GGA-PBEsol run on MnWSe₄ in P2/c finished: volume of the unit cell = 220.5 Å³, number of atoms in the cell = 12, volume per atom = 18.38 Å³
r2SCAN meta-GGA run on TeO₃ in Pna2₁ finished: volume of the unit cell = 385.6 Å³, number of atoms in the cell = 32
r2SCAN meta-GGA run on Zr₄CN₃ in P3̄m1 finished: volume of the unit cell (8 atoms) = 98.56 Å³, volume per atom = 12.32 Å³
revTPSS run on γ-Mg₂GeO₄ finished: volume of the unit cell = 567.6 Å³, number of formula units Z = 8
HSE06 hybrid DFT run on RbK₄CuSb₂ in R3̄m finished: volume of the unit cell (hexagonal axes) = 885.1 Å³, number of formula units Z = 3
r2SCAN meta-GGA run on Sb₂O₃ in P2₁2₁2₁ finished: volume of the unit cell (Z = 8) = 694.0 Å³, volume per atom = 17.35 Å³
PET-OMat-S (machine-learned potential) run on Nb₂AlC MAX phase finished: volume of the unit cell = 118.5 Å³, number of formula units Z = 2, volume per atom = 14.82 Å³
r2SCAN meta-GGA run on Bi₂Si₂O₇ in C2/m finished: volume of the unit cell (22 atoms) = 305.3 Å³
AM05 run on K₅AgO₂Te in P4/mmm finished: volume of the unit cell = 271.4 Å³, number of atoms in the cell = 9
GGA-PBEsol run on V2FeCoPd6Ni6 in I-42m finished: volume of the unit cell = 397.5 Å³, number of atoms in the cell = 32, volume per atom = 12.42 Å³
DFT-LDA run on MgZnO₂ in P4/mmm finished: volume of the unit cell = 37.59 Å³, number of formula units Z = 1
PET-OMat-S (machine-learned potential) run on Cs₂YScS₄ in P3̄m1 finished: volume of the unit cell = 222.2 Å³, number of formula units Z = 1, volume per atom = 27.77 Å³